First-principles data

Crystal, Space group, Theory, Result
VMn2, #139, PET-OMat-S (machine-learned potential), cell volume V (Z = 2) 69.32 Å³; volume per atom 11.55 Å³
2H-WSe2, #194, GFN1-xTB (tight binding), volume of the conventional unit cell 113.1 Å³; number of formula units Z 2; volume per atom 18.85 Å³
defect chalcopyrite CdGa2Se4, I-4, PBE, cell volume V (14 atoms) 378.2 Å³
MnWFeB2, #65, SevenNet-l3i5 (machine-learned potential), conventional cell volume 194.0 Å³; number of atoms in the cell 20; volume per atom 9.700 Å³